First-principles data

huntite-type YFe3(BO3)4 (space group R32) by HSE06 hybrid DFT → computed Eg (direct) 3.78 eV
CsMoH2Cl8 (space group P-1) by r2SCAN+U+rVV10 → computed Eg (direct) 1.13 eV
wurtsalt ZnZrN2 (space group P3m1) by HSE06 hybrid DFT → computed Eg (direct) 3.94 eV, computed SOC-corrected band gap 3.19 eV
Rb2HgPaCl6 (space group R3) by HSE06 hybrid DFT → computed Eg (direct) 3.45 eV
FrAmCl6 (space group R-3m) by HSE06 hybrid DFT → computed Eg (direct) 1.53 eV
BaZnOTe (space group P63mc) by HSE06 hybrid DFT → computed Eg (direct) 2.97 eV
ScP2O7 (space group P21) by r2SCAN meta-GGA → computed Eg (direct) 0.26 eV
SOBr2 (space group Pca21) by HSE06 hybrid DFT → computed Eg (direct) 3.65 eV, computed SOC-corrected band gap 3.56 eV